* G-phase Sc₆Ni₇Al₁₆: DFT (r2SCAN) magnetic moment 2.03 μB/formula unit
* Co₃Ta₂S₈ in No. 55: DFT (r2SCAN) total spin moment 3.00 μB/formula unit
* Au₃Tl₂Te₂ in No. 59: r2SCAN+rVV10 total magnetic moment 0.00 μB/formula unit
* Sr₂ScUO₆ in No. 14: r2SCAN+U total spin moment per formula unit 1.0 μB
* WFe₁₅ in No. 221: DFT (r2SCAN) magnetic moment 35.93 μB per formula unit
* K₃GaF₆ in No. 225: r2SCAN+rVV10 net magnetic moment 0.00 μB per formula unit
* Ba₃Sr₂Ca₃ in No. 59: DFT (r2SCAN) magnetic moment per formula unit 0.05 μB
* Sr₂Cu₂CoO₂S₂ in No. 139: DFT (r2SCAN) net moment 0.00 μB/formula unit
* Zr₄ZnSi in No. 124: DFT (r2SCAN) total magnetic moment per formula unit 0.00 μB
* LuF3 in Cmcm: r2SCANh net moment m per formula unit 0.00 μB
* HfTaN₃ in No. 161: DFT (r2SCAN) magnetic moment 0.00 μB per formula unit
* NOF in P212121: r2SCAN+rVV10 magnetic moment 0.00 μB/formula unit
* Pb3Ti2W2O13 in Fmm2: r2SCAN+rVV10 total magnetic moment 0.00 μB per formula unit
* LaNb₃O₆ in No. 182: r2SCANh net moment 0.00 μB/formula unit
* PtHg in No. 123: DFT (r2SCAN) total magnetic moment per formula unit 0.00 μB
* Tb4O4(O2)Cl2 in R-3m: hybrid DFT (HSE06) (remark: 4f moments left out) net magnetic moment 0.00 μB/formula unit
* BiGaO4 in I41md: DFT (r2SCAN) magnetic moment 0.00 μB per formula unit
* ZrTaTe₄ in No. 12: r2SCAN+rVV10 total magnetic moment 0.00 μB/formula unit
* HfNi₃Al₂ in No. 164: DFT (r2SCAN) net moment m per formula unit 0.00 μB
* ZrIr₂Si₂ in No. 139: DFT (PBEsol) net moment m per formula unit 0.00 μB
* Cd₄Ni₃Co₂Se₉ in No. 5: DFT (r2SCAN) total magnetic moment 0.00 μB per formula unit
* MnAs₄ in No. 12: DFT (r2SCAN) total magnetic moment 0.00 μB per formula unit
* Li₄Mn(BO₃)₂ in No. 58: r2SCAN+U magnetic moment 0.00 μB per formula unit
* Cu₇Ge in No. 225: DFT-LDA total spin moment 0.00 μB/formula unit